Simulation summary

[HSE06] Bi0.75Sc0.25FeO3 (R3c), random alloy: calculated Eg = 3.22 eV
[r²SCAN] In5TiZr6 (P2/m): second-order elastic constant C46 = 22.0 GPa